DFT results

* C$_{5}$H$_{5}$N$_{3}$O$_{4}$ in P2$_{1}$/c, #14: r²SCAN+rVV10 nearest neighbours (H–N) 1.03 Å, nearest neighbours (C–H) 1.08 Å, nearest neighbours (C–O) 1.22 Å, nearest neighbours (O–N) 1.23 Å, nearest neighbours (C–N) 1.33 Å, nearest neighbours (C–C) 1.37 Å
* PbIn$_{2}$NpBr$_{8}$ in P2/m, #10: r²SCAN+rVV10 electron density of states mass 6.6 m_e, effective density of conduction states at 300 K 4.3e+20 per cm³, distance to the next conduction band of its spin 0.00 eV, hole mass 1.2 m_e, hole density of states mass 1.5 m_e, effective density of valence states at 300 K 4.7e+19 per cm³
* Sr$_{2}$NpZrS$_{6}$ in P2$_{1}$/c, #14: r²SCAN+rVV10 shifted to the HSE06 gap calculated onset above band gap 0.15 eV, onset of direct absorption at 10 per μm 3.18 eV, direct absorption at 589 nm 0.00 per μm, efficiency of an ideal solar cell 0.5 μm thick by direct absorption 9.7 %
* Rb$_{2}$MgV$_{3}$F$_{12}$ in C2/m, #12: r²SCAN+U mean Bader basin volume (Rb) 30.5 Å³, mean Bader basin volume (Mg) 4.4 Å³, mean Bader basin volume (V) 8.4 Å³, mean Bader basin volume (F) 15.4 Å³